| Formula | Symmetry | Theory | Result |
|---|---|---|---|
| Mg3IrO6 | R-3 | r²SCAN | electric field gradient V_zz at Mg -1.20 ×10²¹ V/m²; asymmetry parameter of the electric field gradient at Mg 0.90; magnitude of C_Q(Mg) 5.78 MHz; highest-frequency Mg NQR line 1.55 MHz |
| Cs3Ag(PO4)2 | C2/m | r²SCAN | electric field gradient V_zz at Ag 1.62 ×10²¹ V/m²; asymmetry parameter of the electric field gradient at Ag 0.64; electric field gradient V_zz at P -4.22 ×10²¹ V/m²; asymmetry parameter of the electric field gradient at P 0.62 |